Computed values

amorphous Ho0.7Ga0.3O1.5 on 4H-SiC by r²SCAN (remark: a learned potential made the glass) → density of the dielectric 7.505 g cm⁻³, ion-clamped dielectric constant of the insulator 3.637
a-B0.9Si0.1O1.55/4H-SiC insulator-semiconductor interface by r²SCAN (remark: a learned potential made the glass) → density of the dielectric 1.567 g cm⁻³, ion-clamped dielectric constant of the insulator 1.916
amorphous Ga0.7Ta0.3O1.8 on GaN by r²SCAN (remark: a learned potential made the glass) → density of the dielectric 5.69 g cm⁻³, ion-clamped dielectric constant of the insulator 3.42
a-Ta0.7Y0.3O2.2/Ge insulator-semiconductor interface by r²SCAN (remark: a learned potential made the glass; this method failed its lab check) → density of the dielectric 6.645 g cm⁻³, ion-clamped dielectric constant of the insulator 3.810
a-La0.9Al0.1O1.5/4H-SiC insulator-semiconductor interface by r²SCAN (remark: a learned potential made the glass) → density of the dielectric 5.83 g cm⁻³, ion-clamped dielectric constant of the insulator 4.05
a-Hf0.8Ba0.2O1.8/GaN insulator-semiconductor interface by r²SCAN (remark: a learned potential made the glass) → density of the dielectric 7.847 g cm⁻³, ion-clamped dielectric constant of the insulator 3.742
a-Hf0.8Y0.2O1.16N0.5/1L-WS2 insulator-semiconductor interface by r²SCAN (remark: a learned potential made the glass; this method failed its lab check) → density of the dielectric 8.678 g cm⁻³, ion-clamped dielectric constant of the insulator 4.968
a-Ta0.9Si0.1O2.45/Si insulator-semiconductor interface by r²SCAN (remark: a learned potential made the glass; this method failed its lab check) → density of the dielectric 6.318 g cm⁻³, ion-clamped dielectric constant of the insulator 3.670